La$_{8}$NSe$_{4}$S$_{3}$ (R-3m, #166); r2SCAN+rVV10; nearest-neighbour La–N distance: 2.69 Å; nearest-neighbour La–S distance: 2.89 Å; nearest-neighbour La–Se distance: 3.02 Å
Amm2 BaTiO3(100) on P42/mnm GeO2(100); r2SCAN+rVV10 with HSE06 band edges; band offset VBM(film) − VBM(substrate): 0.81 eV; band offset CBM(film) − CBM(substrate): 0.58 eV
SrAu$_{2}$Al$_{3}$ (C2/m, #12); r2SCAN; ΔH$_{f}$: -0.56 eV/atom
F-43m GaAs(110) on Pnma LaScO3(100); r2SCAN+rVV10 with HSE06 band edges; band offset VBM(film) − VBM(substrate): 3.20 eV; band offset CBM(film) − CBM(substrate): -1.33 eV